- LiIr<sub>3</sub>O<sub>6</sub> (101) in No. 58: r2SCAN surface energy 1.34 J/m2
- BaTeS<sub>3</sub> (011) in No. 62, terminated by S over Ba: r2SCAN+rVV10 surface energy 0.36 J/m2